According to r2SCAN, Al₄AsSb₃ in P-4m2, #115 (-1% uniaxial strain along [100]) (remark: without LO-TO splitting) has a highest zone-center phonon frequency of 357 cm-1.
At the r2SCAN level, the (0001) surface of Ca3GeN3 in R-3 (ending in 3 Ca over GeN3) shows a work function of 2.11 eV.
At the evGW0@r2SCAN level, CsBeAs in P63/mmc shows a theoretical smallest direct gap of 1.597 eV.
According to HSE06, Li2ZrWO6 in R3 has a theoretical least direct gap of 4.79 eV and a theoretical band gap with spin-orbit coupling of 4.59 eV.
According to r2SCAN with HSE06 band edges, a Pm-for-Ag substitution (Pm_Ag) in AgZn₃GaS₅ in P1, #1 (site 1a at 0 0 0) (remark: further charges may be stable) has an emission width at 300 K (hole capture at charge +1) of 0.28 eV.
According to r2SCAN, Ge₂Si₇C in Imm2, #44 has a lattice constant a of 3.715 Å, a lattice constant b of 3.753 Å, a lattice constant c of 26.50 Å, a density of 3.181 g/cm³, a mean distance to the nearest neighbour of 2.260 Å and a shortest distance from Ge to its first shell of neighbours of 2.175 Å.
According to r2SCAN+U, KNa₂Tl₅Co₄W₄O₂₀ in P1, #1 has a density of 6.67 g/cm³ and an energy above competing phases of 80 meV/atom.
At the HSE06 level, a Sc–C defect pair (Sc_Si–Cᵢ) in 4H-SiC in P6₃mc, #186 (remark: Sc_Si–C_i(+3) can rearrange into a lower defect; Sc_Si–C_i(+3) may not be converged) shows a binding energy (positive if they attract) (Fermi level at the valence band's top) of 1.36 eV.
At the r2SCAN level, BaSnSi₃O₉ in P-6c2, #188 (at 300 K) shows a lattice thermal conductivity (a) of 2.9 W/(m K), a lattice thermal conductivity (b) of 2.9 W/(m K) and a lattice thermal conductivity (c) of 4.5 W/(m K).
At the HSE06, of the electrons alone, at long wavelengths level, V₂Te₂O₉ in Fdd2, #43 shows a birefringence of 0.034 and a refractive index of 2.076.
At the r2SCAN+rVV10 level, WS₂(0001) (P6₃/mmc) deposited on SrMg₂N₂(0001) (P-3m1) shows a work of separation of 0.52 J/m², a shortest distance across of 2.84 Å and an interface dipole of 0.86 eV.
At the r2SCAN+U level, ScMoO2 in C2/c shows an electron density of states mass of 0.95 m_e, an effective density of conduction states at 300 K of 2.3e+19 per cm³, a distance to the next conduction band of its spin of 0.77 eV, a hole mass of 0.90 m_e, a hole density of states mass of 3.2 m_e and an effective density of valence states at 300 K of 1.4e+20 per cm³.
According to r2SCAN+rVV10, VTeS₂ in P2/m, #10 has a mean Bader basin volume (V) of 8.5 Å³, a mean Bader basin volume (Te) of 35.0 Å³ and a mean Bader basin volume (S) of 22.9 Å³.
According to r2SCAN+U shifted to the HSE06 gap, Y₂VO₅ in P2₁2₁2₁, #19 has a refractive index at 589 nm (along a) of 2.23, a refractive index at 589 nm (along b) of 2.05 and a refractive index at 589 nm (along c) of 2.09.
According to r2SCAN, Na₂CeF₆ in P321, #150 has a hole mass (in the ab plane) of 12 m_e and a hole mass (along c) of 2.5 m_e.
At the GFN1-xTB (tight binding) level, SnPbGe4Si10 in Amm2 (+1.5% biaxial strain in the (010) plane) shows a theoretical band gap of 0.00 eV.